PBE predicts that tetragonal In2Ni (#140) has a unit-cell volume of 229.7 Å³ and a number of atoms in the cell of 12.
r2SCAN+rVV10 gives tetragonal BaLi2Te2 (#139) a unit-cell volume (Z = 2) of 281.9 Å³.
r2SCAN+rVV10 gives cubic PdRb8I6 (#221) a unit-cell volume of 660.3 Å³ and a number of atoms in the cell of 15.
r2SCAN gives CaMgLa2 (P4/mmm) a unit-cell volume of 143.4 Å³ and a number of formula units Z of 1.
PBEsol gives cubic RuZrPb2O6 (#225) a unit-cell volume of 522.8 Å³ and a number of formula units Z of 4.
r2SCAN gives Sc2GaN3 (P-3m1) a unit-cell volume (6 atoms) of 64.20 Å³ and a volume per atom of 10.70 Å³.
PW91 predicts that tetragonal NbTaO5 (#107) has a unit-cell volume of 267.3 Å³, a number of atoms in the cell of 14 and a volume per atom of 19.09 Å³.
SevenNet-0+D3(BJ) (machine-learned potential) gives anticotunnite lithium sulfide a unit-cell volume of 159.6 Å³, a number of formula units Z of 4 and a volume per atom of 13.30 Å³.
WC gives chalcopyrite silver aluminum sulfide (#122) a unit-cell volume (Z = 4) of 332.1 Å³.
r2SCAN gives tetragonal GaPd12Cr3 (#123) a unit-cell volume of 235.4 Å³ and a number of formula units Z of 1.
HISS gives TaNi (P4/nmm) a unit-cell volume of 56.43 Å³ and a number of formula units Z of 2.
SCAN+rVV10 gives GaAl3P2As2 (Pmm2) a unit-cell volume of 171.6 Å³, a number of atoms in the cell of 8 and a volume per atom of 21.44 Å³.
MACE-MPA-0 (machine-learned potential) gives tetragonal Cu12Mn3Sc (#123) (remark: not the ground state) a unit-cell volume (Z = 1) of 211.1 Å³.
MACE-MPA-0 (machine-learned potential) gives tetragonal MnRb2I4 (#139) a unit-cell volume of 630.5 Å³ and a number of atoms in the cell of 14.
PBEsol gives monoclinic Zn3AsBrCl2 (#6) a unit-cell volume (Z = 1) of 176.2 Å³ and a volume per atom of 25.17 Å³.
r2SCAN+D3(BJ) predicts that GaAlAsSb (Cm) has a unit-cell volume (8 atoms) of 163.9 Å³ and a volume per atom of 20.49 Å³.